K2CN2 (C2/m); HSE06; calculated band gap: 4.74 eV
Cr<sub>4</sub>NiGaS<sub>8</sub> (F-43m, cubic); r²SCAN (remark: doubtful: the run may have ended in a false, metastable or unconverged electronic or spin state); calculated band gap: 0.00 eV
SnSi<sub>3</sub>S<sub>8</sub> (C2, monoclinic); PBE0; calculated band gap: 4.28 eV
SrAgBiS<sub>3</sub> (P2<sub>1</sub>/m, monoclinic); HSE06; calculated band gap: 1.96 eV
CrPd3Au (C2/c); r²SCAN; calculated band gap: 0.00 eV
C13H18N4O3S (P-1); HSE06; calculated band gap: 3.35 eV
MgZr<sub>3</sub>N<sub>4</sub> (I4/mmm, tetragonal); HSE06; calculated band gap: 0.00 eV
LaZrO<sub>2</sub> (P-3m1, trigonal); r²SCAN; calculated band gap: 0.00 eV
CoCN<sub>2</sub> (P6<sub>3</sub>/mmc, hexagonal), ε<sub>biax</sub> = -1% in the (0001) plane; HSE06; calculated band gap: 0.00 eV
8H-ZnS (P6<sub>3</sub>mc, hexagonal); DD-RSH-CAM; calculated band gap: 4.07 eV; vs lab value: band gap = 3.83 eV (8H)
In<sub>15</sub>SnBi<sub>4</sub> (P4/mmm, tetragonal); r2SCAN+rVV10; calculated band gap: 0.00 eV
Hf2SnSiO8 (Cmm2); LDA; calculated band gap: 2.94 eV